Computed values

Crystal	Space group	Method	Result
VRb₃Te₄	I4̄3m	vdW-DF3-opt2	hole mass (harmonic mean over directions) 0.691 m_e
BaIn2P2	P63/mmc	r²SCAN+rVV10	isochoric specific heat at 298 K 0.273 J/(g K)